DFT results

Na8AgAuBr6 (Immm) by HSE → density 3.633 g/cm³, average nearest-neighbor distance 2.997 Å, cell length a 8.474 Å, unit-cell edge length b 8.604 Å, unit-cell edge length c 12.14 Å, mean Na-site bond distance (CN = 6) 3.025 Å
Sc3VO6 (R-3) by r2SCAN+U → density 4.07 g/cm³